| Formula | Symmetry | Method | Result |
|---|---|---|---|
| GaAlO3 | R3c | HSE | cell volume V (hexagonal axes, Z = 6) 271.1 Å³; volume per atom 9.037 Å³ |
| LiCa2AgCl6 | R3 | r²SCAN | volume of the unit cell (hexagonal axes) 735.4 Å³; number of atoms in the cell 30 |
| V3SIBr6 | Cm | r²SCAN+U+rVV10 | cell volume 587.4 Å³; number of formula units Z 2 |
| ordered RbSrCl1.5I1.5 | Pmmm | PET-OMat-S (machine-learned potential) | cell volume V 455.1 Å³; number of atoms in the cell 10 |
| Am6VO12 | R-3 | r²SCAN | volume of the conventional unit cell (hexagonal axes) 802.6 Å³; number of formula units Z 3 |
| LaMn3Fe4O12 | Im-3 | r²SCAN+U | conventional cell volume (40 atoms) 420.8 Å³ |
| SnSi3O8 | Cmmm | r²SCAN-L | cell volume 212.8 Å³; number of formula units Z 2 |
| LiGaSe2 | I-42d | GGA-PBEsol | cell volume 368.7 Å³; number of atoms in the cell 16 |
| Cu2OsTaO6 | R-3 | r²SCAN+U | unit cell volume (hexagonal axes) 322.5 Å³; number of atoms in the cell 30; volume per atom 10.75 Å³ |
| KrF2 | Fm-3m | rVV10 | cell volume 223.1 Å³; number of formula units Z 4 |
| Sn2PbSi2 | R3m | SevenNet-0 (machine-learned potential) | cell volume V (hexagonal axes) 921.6 Å³; number of atoms in the cell 30; volume per atom 30.72 Å³ |
| Rh4Al | I4/m | GGA-PBEsol | volume of the conventional unit cell 135.1 Å³; number of formula units Z 2 |
| ZrV2Ga2 | I4/mmm | r²SCAN | unit cell volume 163.2 Å³; number of formula units Z 2 |
| NiAs-type MgTe | P63/mmc | HSE | volume of the unit cell (4 atoms) 104.3 Å³; volume per atom 26.09 Å³ |
| CaWO4 | P2/c | r²SCAN | cell volume (12 atoms) 152.6 Å³ |
| Ni2AuIn | P4/mmm | SevenNet-l3i5 (machine-learned potential) | unit cell volume (Z = 1) 60.38 Å³ |
| orthorhombic tridymite (SiO2) | C2221 | non-SCC DFTB (tight binding) | volume of the conventional unit cell (24 atoms) 333.7 Å³ |
| Sr2PbO4-type Cd2SnO4 | - | r²SCAN+D3 | cell volume (14 atoms) 175.7 Å³ |
| Mo6AlGe | Pm-3 | HISS | conventional cell volume (8 atoms) 117.7 Å³ |
| SrCoSi | P4/nmm | GGA-PBEsol | unit cell volume (Z = 2) 131.3 Å³; volume per atom 21.89 Å³ |
| LiScSTe | Pmm2 | PET-OMat-S (machine-learned potential) | unit cell volume 90.87 Å³; number of atoms in the cell 4; volume per atom 22.72 Å³ |
| ordered In0.5Al0.5N | R3m | PET-OMAD-S (machine-learned potential) | cell volume V (hexagonal axes) 154.9 Å³; number of atoms in the cell 12 |
| HfGaAl | Pmma | GGA-PBEsol | cell volume 101.9 Å³; number of formula units Z 2 |
| Ti2W3O12 | Pbcn | r²SCAN | unit cell volume (Z = 4) 1177 Å³ |